With DFT (r2SCAN), we obtain for M'-gadolinium orthotantalate an E_above_hull of 0.0 meV atom⁻¹, a cohesive energy of 7.40 eV/atom, a D_calc of 8.81 g cm⁻³ and an E_form (SOC) of -3.509 eV/atom.

Calculations on Al4(P2S6)3 (C2) with r2SCAN+rVV10 yield an E_above_hull of 0.0 meV atom⁻¹, a cohesive energy of 3.90 eV/atom and a D_calc of 2.52 g cm⁻³.

Calculations on CsLuSe3Zn (Cmcm, no. 63) with r2SCAN+rVV10 yield an E_above_hull of 0.0 meV atom⁻¹, a cohesive energy of 4.15 eV/atom and a D_calc of 5.88 g cm⁻³.

Calculations on molybdenum dioxydibromide (Cc, no. 9) with r2SCAN+rVV10 yield an E_above_hull of 0.0 meV atom⁻¹, a cohesive energy of 4.35 eV/atom and a D_calc of 4.27 g cm⁻³.

Calculations on C3H7ClN8 (P-1, no. 2) with r2SCAN+rVV10 yield an E_above_hull of 230 meV atom⁻¹, a cohesive energy of 4.26 eV/atom and a D_calc of 1.78 g cm⁻³.

With r2SCAN+U, we obtain for Cu2NaO2 (Pnma, no. 62) an E_above_hull of 0.0 meV atom⁻¹ and a D_calc of 5.12 g cm⁻³.

Calculations on CuRb3Si4 (Pmmn, no. 59) with DFT (r2SCAN) yield an E_above_hull of 0.0 meV atom⁻¹, a cohesive energy of 3.23 eV/atom and a D_calc of 2.91 g cm⁻³.

In experiments on La2NiO4 (Fmmm), the density is 7.02 g/cm³ (powder, 298 K, from literature cell parameters, X-ray density). Calculations on La2NiO4 (Cmce) with r2SCAN+U yield an E_above_hull of 10 meV atom⁻¹ and a D_calc of 6.96 g cm⁻³.

With r2SCAN+rVV10, we obtain for CsTe3TlU (P21/m, no. 11) an E_above_hull of 34 meV atom⁻¹, a cohesive energy of 3.71 eV/atom, a D_calc of 6.63 g cm⁻³ and an E_form (SOC) of -0.932 eV/atom.

Calculations on KNiPO4 (R-3) with r2SCAN+U yield an E_above_hull of 0.0 meV atom⁻¹ and a D_calc of 3.38 g cm⁻³.

Calculations on CsNaNiH6 (P312) with DFT (r2SCAN) yield an E_above_hull of 63 meV atom⁻¹, a cohesive energy of 2.47 eV/atom and a D_calc of 2.61 g cm⁻³.

With r2SCAN+rVV10, we obtain for C18H17NO4 (P-1, no. 2) an E_above_hull of 185 meV atom⁻¹, a cohesive energy of 5.09 eV/atom and a D_calc of 1.39 g cm⁻³.

Calculations on B3InO6 (C2, no. 5) with DFT (r2SCAN) yield an E_above_hull of 43 meV atom⁻¹, a cohesive energy of 6.17 eV/atom and a D_calc of 3.37 g cm⁻³.

In experiments on MgTe (phase not stated), the cohesive energy is 2.86 eV per atom (heats of formation) and the formation enthalpy is -209.3 kJ/mol (298.15 K). In experiments on MgTe (wurtzite, P63mc), the density is 3.85 g/cm³. Calculations on MgTe (F-43m) with r2SCAN+rVV10 yield an E_above_hull of 0.0 meV atom⁻¹, a cohesive energy of 3.19 eV/atom, a D_calc of 3.78 g cm⁻³ and an E_form (SOC) of -1.019 eV/atom.

With DFT (r2SCAN), we obtain for AgO3Ru (R-3c, no. 167) an E_above_hull of 0.0 meV atom⁻¹, a cohesive energy of 4.34 eV/atom and a D_calc of 6.71 g cm⁻³.

With DFT (r2SCAN), we obtain for Na4Sc3Se8V (R-3m, no. 166) an E_above_hull of 11 meV atom⁻¹, a cohesive energy of 4.24 eV/atom and a D_calc of 4.20 g cm⁻³.

With r2SCAN+rVV10, we obtain for SbScTe (Pnma, no. 62) an E_above_hull of 65 meV atom⁻¹, a cohesive energy of 4.16 eV/atom, a D_calc of 6.47 g cm⁻³ and an E_form (SOC) of -0.983 eV/atom.

Calculations on CdO3Pb (R-3, no. 148) with DFT (r2SCAN) yield an E_above_hull of 0.0 meV atom⁻¹, a cohesive energy of 3.61 eV/atom, a D_calc of 8.72 g cm⁻³ and an E_form (SOC) of -1.073 eV/atom.

With r2SCAN+U, we obtain for CaO4Ti2 (Pmmn, no. 59) an E_above_hull of 55 meV atom⁻¹ and a D_calc of 3.79 g cm⁻³.

With DFT (r2SCAN), we obtain for B12Ga3IK3S12Sm (P6322, no. 182) (remark: 4f levels left out) an E_above_hull of 0.0 meV atom⁻¹, a D_calc of 2.75 g cm⁻³ and an E_form (SOC) of -0.934 eV/atom.

With r2SCAN+rVV10, we obtain for ClDyI2 (C2/m, no. 12) (remark: 4f levels left out) an E_above_hull of 29 meV atom⁻¹, a D_calc of 4.73 g cm⁻³ and an E_form (SOC) of -1.937 eV/atom.

With DFT (r2SCAN), we obtain for FrNbO8P2 (C2/m, no. 12) an E_above_hull of 0.0 meV atom⁻¹, a D_calc of 4.02 g cm⁻³ and an E_form (SOC) of -2.603 eV/atom.

With r2SCAN+rVV10, we obtain for Bi3FSr5 (I4/mcm, no. 140) an E_above_hull of 0.0 meV atom⁻¹, a cohesive energy of 3.70 eV/atom, a D_calc of 5.94 g cm⁻³ and an E_form (SOC) of -1.653 eV/atom.

With r2SCAN+U, we obtain for B2MnO4 (C2/c, no. 15) an E_above_hull of 27 meV atom⁻¹ and a D_calc of 3.95 g cm⁻³.